Calculated properties

r²SCAN gives the La-Ru-Au-Al compound La2RuAu3Al4 in P-4m2 an electrons per atom (filled shells, La 5d) of 2.1, a band centre from the Fermi level (filled shells, La 5d) of -2.44 eV, an electrons per atom (filled shells, La 4f) of 0.2, a band centre from the Fermi level (filled shells, La 4f) of -1.88 eV, an electrons per atom (filled shells, Ru 4d) of 7.6 and a band centre from the Fermi level (filled shells, Ru 4d) of -1.99 eV.